DFT results

Task: estimate the r2SCAN+rVV10 shifted to the HSE06 gap result for Bi2Sn3S8 in C2/m.
Answer: computed absorption threshold measured from the band-gap energy 0.53 eV, direct absorption edge (α = 10 μm⁻¹) 1.70 eV, linear absorption coefficient (direct transitions, 589 nm) 13 per μm and ideal PCE at 0.5 μm absorber thickness (direct transitions only) 10.9 %

Task: estimate the r2SCAN+rVV10 shifted to the HSE06 gap result for Ag2TeSeS2 in Cc.
Answer: computed absorption threshold measured from the band-gap energy 0.27 eV, direct absorption edge (α = 10 μm⁻¹) 2.14 eV, linear absorption coefficient (direct transitions, 589 nm) 7.3 per μm and ideal PCE at 0.5 μm absorber thickness (direct transitions only) 22.1 %

Q: What does r2SCAN+rVV10 shifted to the HSE06 gap give for RbTlAgBr6 in C2?
A: The computed absorption threshold measured from the band-gap energy is 0.14 eV, the direct absorption edge (α = 10 μm⁻¹) is 1.31 eV and the ideal PCE at 0.5 μm absorber thickness (direct transitions only) is 21.0 %.

Task: estimate the r2SCAN+U shifted to the HSE06 gap result for KV2P3O12 in Cc.
Answer: computed absorption threshold measured from the band-gap energy 0.06 eV, direct absorption edge (α = 10 μm⁻¹) 2.87 eV, linear absorption coefficient (direct transitions, 589 nm) 0.00 per μm and ideal PCE at 0.5 μm absorber thickness (direct transitions only) 7.1 %

Q: What does r2SCAN shifted to the HSE06 gap with spin–orbit coupling give for ZnBeTe2 (zinc beryllium telluride) in I-42d?
A: The computed absorption threshold measured from the band-gap energy is 0.67 eV, the direct absorption edge (α = 10 μm⁻¹) is 3.56 eV, the linear absorption coefficient (direct transitions, 589 nm) is 0.00 per μm and the ideal PCE at 0.5 μm absorber thickness (direct transitions only) is 2.6 %.

Q: What does r2SCAN+rVV10 shifted to the HSE06 gap give for RaYCuSe3 (radium yttrium copper selenide) in Cmcm?
A: The computed absorption threshold measured from the band-gap energy is 0.74 eV, the direct absorption edge (α = 10 μm⁻¹) is 3.58 eV, the linear absorption coefficient (direct transitions, 589 nm) is 0.00 per μm and the ideal PCE at 0.5 μm absorber thickness (direct transitions only) is 7.8 %.

Q: What does r2SCAN+U shifted to the HSE06 gap give for Ca2MnO4 (calcium manganese oxide) in I4/mmm?
A: The computed absorption threshold measured from the band-gap energy is 0.32 eV, the direct absorption edge (α = 10 μm⁻¹) is 3.62 eV, the linear absorption coefficient (direct transitions, 589 nm) is 0.00 per μm and the ideal PCE at 0.5 μm absorber thickness (direct transitions only) is 5.6 %.

Task: estimate the r2SCAN+U shifted to the HSE06 gap result for InCrAsO6 in P42nm.
Answer: computed absorption threshold measured from the band-gap energy 0.03 eV, direct absorption edge (α = 10 μm⁻¹) 1.98 eV, linear absorption coefficient (direct transitions, 589 nm) 25 per μm and ideal PCE at 0.5 μm absorber thickness (direct transitions only) 27.7 %

Q: What does r2SCAN+rVV10 shifted to the HSE06 gap give for PbSmCuSe3 (lead samarium copper selenide) in Cmcm (remark: 4f levels left out)?
A: The computed absorption threshold measured from the band-gap energy is 0.18 eV, the direct absorption edge (α = 10 μm⁻¹) is 2.83 eV, the linear absorption coefficient (direct transitions, 589 nm) is 0.32 per μm and the ideal PCE at 0.5 μm absorber thickness (direct transitions only) is 17.1 %.

Task: estimate the r2SCAN+rVV10 shifted to the HSE06 gap result for Hg2SICl in C2/m.
Answer: computed absorption threshold measured from the band-gap energy 0.16 eV, direct absorption edge (α = 10 μm⁻¹) 2.99 eV, linear absorption coefficient (direct transitions, 589 nm) 0.00 per μm and ideal PCE at 0.5 μm absorber thickness (direct transitions only) 15.4 %

Q: What does r2SCAN+rVV10 shifted to the HSE06 gap give for Rb2PrDyTe4 (rubidium praseodymium dysprosium telluride) in P2/m (remark: 4f levels left out)?
A: The computed absorption threshold measured from the band-gap energy is 0.72 eV, the direct absorption edge (α = 10 μm⁻¹) is 2.78 eV, the linear absorption coefficient (direct transitions, 589 nm) is 0.11 per μm and the ideal PCE at 0.5 μm absorber thickness (direct transitions only) is 9.9 %.

Task: estimate the r2SCAN shifted to the HSE06 gap result for LiBaBiS3 (lithium barium bismuth sulfide) in Pnma.
Answer: computed absorption threshold measured from the band-gap energy 0.22 eV, direct absorption edge (α = 10 μm⁻¹) 2.58 eV, linear absorption coefficient (direct transitions, 589 nm) 0.00 per μm and ideal PCE at 0.5 μm absorber thickness (direct transitions only) 13.7 %

Task: estimate the r2SCAN+rVV10 shifted to the HSE06 gap result for SnRb2Te2S in P-1.
Answer: computed absorption threshold measured from the band-gap energy 0.25 eV, direct absorption edge (α = 10 μm⁻¹) 2.86 eV, linear absorption coefficient (direct transitions, 589 nm) 0.00 per μm and ideal PCE at 0.5 μm absorber thickness (direct transitions only) 9.4 %

Q: What does r2SCAN+U shifted to the HSE06 gap give for MgNi2IrO6 (magnesium nickel iridium oxide) in R3?
A: The computed absorption threshold measured from the band-gap energy is 0.18 eV, the direct absorption edge (α = 10 μm⁻¹) is 1.09 eV, the linear absorption coefficient (direct transitions, 589 nm) is 42 per μm and the ideal PCE at 0.5 μm absorber thickness (direct transitions only) is 24.3 %.

Task: estimate the r2SCAN shifted to the HSE06 gap result for Li2EuGeSe4 in I-42m.
Answer: computed absorption threshold measured from the band-gap energy 0.09 eV, direct absorption edge (α = 10 μm⁻¹) 2.66 eV, linear absorption coefficient (direct transitions, 589 nm) 5.4 per μm and ideal PCE at 0.5 μm absorber thickness (direct transitions only) 22.6 %

Task: estimate the r2SCAN+rVV10 shifted to the HSE06 gap result for Ga2CuSe3Cl in Cm.
Answer: computed absorption threshold measured from the band-gap energy 0.24 eV, direct absorption edge (α = 10 μm⁻¹) 3.31 eV, linear absorption coefficient (direct transitions, 589 nm) 1.6 per μm and ideal PCE at 0.5 μm absorber thickness (direct transitions only) 22.2 %